According to r2SCAN, a-CuNbNiTiZr (atomic ratio Cu:Nb:Ni:Ti:Zr = 25:18.8:18.8:18.8:18.8) (remark: a learned potential made the glass; this method failed its lab check) has a total thermal conductivity κ at 300 K of 5.34 W m-1 K-1, a κ<sub>e</sub> at 300 K of 4.64 W m-1 K-1 and a lattice thermal conductivity at 300 K of 0.70 W m-1 K-1. According to N12, HfMnSb (P4/nmm) has a mean density of states in a window of roughly ±0.2 eV centred on E<sub>F</sub> of 0.782 states/eV per atom. According to r2SCAN, the (051) Li<sub>5</sub>AgIn<sub>4</sub>Al<sub>2</sub>Te<sub>12</sub> surface (C2) has a surface energy of 0.37 J/m2. According to r2SCAN, Cu<sub>2</sub>HgSiSe<sub>2</sub>S<sub>2</sub> (C2) has an electron effective mass of 0.14 m_0. At the PET-MAD-S 1.6 (machine-learned potential) level, YSc<sub>4</sub>AlN<sub>6</sub> (P2/m) shows an arithmetic mean of the Voigt and Reuss shear moduli of 143.9 GPa, a Young's modulus E in the Hill approximation of 345.1 GPa, a Poisson's ratio (Hill) of 0.199, a longitudinal wave speed c<sub>L</sub> in a polycrystal of 9.126 km/s, a S-wave velocity of the polycrystalline material of 5.595 km/s and a Debye temperature (elastic) of 816.2 K. At the r2SCAN level, the (10-10) D019 Ni<sub>3</sub>In surface (In termination above Ni) shows a perpendicular relaxation of the outermost indium atoms away from the slab's central plane of 0.06 Å. At the HSE06 level, NbMnRuIr (F-43m) ((111) biaxial strain, ε = +0.5%) shows a magnetization M of 1.24 μB per atom. According to r2SCAN, Pd2CuAu (P4/mmm) has a Pd-4d N(E<sub>F</sub>) per eV per Pd atom of 0.69, a Cu-3d N(E<sub>F</sub>) per eV per Cu atom of 0.18 and an Au-5d N(E<sub>F</sub>) per eV per Au atom of 0.24. According to r2SCAN, Ni<sub>3</sub>Si (trinickel silicide) (Fm-3m) has a V/N of 10.5 Å3/atom. According to r²SCAN+rVV10, C14H11CdClN4S (P-1) has a formation energy from the elements of -0.07 eV per atom. According to r²SCAN+rVV10, C12H12AgN5O5S (P-1) has an energy above the convex hull of 348 meV/atom, a cohesive energy of 4.75 eV per atom and a crystallographic density D<sub>x</sub> of 2.08 g/cm³. At the r2SCAN level, Ba<sub>2</sub>SrWO<sub>6</sub> (Pn-3) shows an energy above the convex hull of 12 meV/atom, a cohesive energy of 6.07 eV per atom, a crystallographic density D<sub>x</sub> of 6.70 g/cm³ and a SOC-corrected formation energy of -2.978 eV per atom.